Calculated properties

crystal, space group, system, method, remark, result
BaCaPd8B2, P6/mmm, -, r2SCAN meta-GGA, -, volume 16.6 Å³/atom
NaTbSe2, R-3m, -, r²SCAN+rVV10, -, rms displacement along one axis at 0 K (Na) 0.072 Å; rms displacement along one axis at 0 K (Tb) 0.036 Å; rms displacement along one axis at 0 K (Se) 0.042 Å
BaTaN2, R-3m, -, HSE06 hybrid DFT, -, density of states within about 0.2 eV of the Fermi level 0.291 states/eV per atom; mean Fermi velocity 7.073 10⁵ m/s; shear modulus (Hill average) 121.9 GPa; Young's modulus (Hill average) 298.4 GPa; elastic constant C11 351.8 GPa; elastic constant C12 107.3 GPa
CsAgCl3, I4/mmm, -, r²SCAN+SOC, "The undoped crystal's own electrons and holes change the coefficient by 10 μV/K or more up to 10²¹ per cm³ at 300 K, up to 10²¹ at 600 K and up to 10²¹ at 900 K, and the second set's often at heavier doping and lower temperature too. Those values, of which some even have their sign reversed, hang on the overlap, and on giving electrons and holes the same relaxation time. r2SCAN can close a real gap. HSE06 gives these bands no gap", undoped Seebeck coefficient (300 K) -9 μV/K; undoped Seebeck coefficient (600 K) -15 μV/K; undoped Seebeck coefficient (900 K) -14 μV/K
Ta2PdSe2S4, C2/m, -, HSE06+SOC, -, undoped conductivity over relaxation time (300 K) 35 ×10¹⁸ per Ω m s; undoped conductivity over relaxation time (600 K) 41 ×10¹⁸ per Ω m s; undoped conductivity over relaxation time (900 K) 47 ×10¹⁸ per Ω m s
MnPd4H, C222, -, r²SCAN+DMFT at 600 K with a fixed double counting, -, "magnetic ions' share of the states at the poorer edge of the gap by DMFT, taken as 0 if there is no gap or a wide band sets it 0.00 %; mean lasting moment of the Mn atoms by DMFT 4.15 μB"
wurtzite ZnSe, -, holes, r²SCAN+SOC, -, Seebeck coefficient at 900 K (doping 1e+18 per cm³) 662 μV/K; Seebeck coefficient at 900 K (doping 1e+19 per cm³) 465 μV/K; Seebeck coefficient at 900 K (doping 1e+20 per cm³) 273 μV/K; Seebeck coefficient at 900 K (doping 1e+21 per cm³) 122 μV/K
OsO2F4, P61, +0.5% (0001) biaxial strain, rVV10, -, electron effective mass 3.50 m_e
Hf3SiN, Cmcm, "(010) surface, slab: large", RPBE, -, adsorption energy of H by RPBE -0.885 eV
Li16Ta2ON8, R-3, -, r2SCAN meta-GGA, -, rms displacement along one axis at 0 K (Li) 0.081 Å; rms displacement along one axis at 0 K (Ta) 0.027 Å; rms displacement along one axis at 0 K (O) 0.057 Å; rms displacement along one axis at 0 K (N) 0.056 Å
UNiRuPt, Pmmm, -, r2SCAN meta-GGA, -, quadrupole coupling size (Ru) 125 MHz; highest NQR line (Ru) 36.6 MHz
Ba2CaAs2, P21/c, -, r²SCAN+SOC, -, valence spin splitting 0.00 meV; valence spin splitting coefficient α 0.00 eV Å; conduction spin splitting 0.00 meV; conduction spin splitting coefficient α 0.00 eV Å
α-AgSO4, C2/c, -, r²SCAN+rVV10, -, bulk modulus 45 GPa
Hf3S, R-3c, -, HSE12s+SOC, -, density of states within about 0.2 eV of the Fermi level 0.474 states/eV per atom
K3Bi2(AsO4)3, C2/c, -, r2SCAN meta-GGA, -, electron effective mass 1.30 m_e
UPdIn, P-62m, -, r2SCAN meta-GGA, -, elastic constant (C11) 124 GPa; elastic constant (C12) 54.2 GPa; elastic constant (C13) 90.4 GPa; elastic constant (C33) 131 GPa; elastic constant (C44) 51.9 GPa
MnPdNiGa, I-4m2, +2% biaxial strain in the (001) plane, TASK, -, computed band gap 0.00 eV
LaBi5O9, Cm, electrons, HSE06+SOC, -, highest power factor over relaxation time (300 K) 6.0 ×10¹⁰ W/(m K² s); highest power factor over relaxation time (600 K) 13 ×10¹⁰ W/(m K² s); highest power factor over relaxation time (900 K) 21 ×10¹⁰ W/(m K² s)
WGe2 contact on Ge(111), -, -, r²SCAN with HSE06 band edges, -, electron barrier 0.643 eV; hole barrier 0.00943 eV
BaSrIn2Se5, Cmc21, -, r2SCAN meta-GGA, -, density 5.44 g/cm³; energy above competing phases 55 meV/atom; cohesive energy 3.82 eV/atom
Mo3Ag, P2/m, -, MS-PBEl, -, density of states within about 0.2 eV of the Fermi level 0.744 states/eV per atom; mean Fermi velocity 3.940 10⁵ m/s
Hf4Ru7As6, Im-3m, -, r2SCAN meta-GGA, -, shear modulus 91 GPa; Young's modulus 240 GPa
Sr5Ag4In, P4/mmm, -, r2SCAN meta-GGA, -, mean Bader charge (Sr) 1.29 e; mean Bader charge (Ag) -1.27 e; mean Bader charge (In) -1.35 e
Y4BiPTe2, P2/m, -, r²SCAN+rVV10, -, field gradient Vzz (Bi) 2.69 ×10²¹ V/m²; field gradient's asymmetry (Bi) 0.34; quadrupole coupling size (Bi) 27.4 MHz; highest NQR line (Bi) 4.53 MHz; field gradient Vzz (P) -0.59 ×10²¹ V/m²; field gradient's asymmetry (P) 0.29
CsRbIn2Cl8, I-4, -, r²SCAN+rVV10, -, distance to the next valence band 0.00 eV
CaIrGa4, Pmma, -, r2SCAN meta-GGA, -, states at the Fermi level 0.21 per eV per atom
amorphous Ge0.33Te0.08Se0.59, -, -, r²SCAN+rVV10, a learned potential made the glass, density 4.32 g/cm³
CsCuC2, P42/mmc, -, r2SCAN meta-GGA, -, highest phonon frequency 1982 cm-1; mean phonon frequency 366 cm-1; Debye temperature of the mean phonon frequency 701 K; widest phonon gap 1299 cm-1; zero point energy 68.0 meV/atom; isochoric specific heat at 298 K 0.362 J/(g K)
Na3Ca2NbS6, C2/m, -, HSE06 hybrid DFT, -, computed least direct gap 2.09 eV; computed band gap with spin-orbit coupling 1.90 eV
K2TiGeS5, Cmc21, -, r²SCAN+rVV10, -, electron density of states mass 3.8 m_e; effective density of conduction states at 300 K 1.8e+20 per cm³; distance to the next conduction band 0.00 eV; hole mass 1.2 m_e; hole density of states mass 3.5 m_e; effective density of valence states at 300 K 1.6e+20 per cm³
half-Heusler ZrPdPb, F-43m, -, GGA-PBEsol, -, electron effective mass 0.50 m_e
LuPdSn, P-62m, -, r2SCAN meta-GGA, -, nearest neighbours (Pd–Sn) 2.76 Å; nearest neighbours (Lu–Pd) 2.99 Å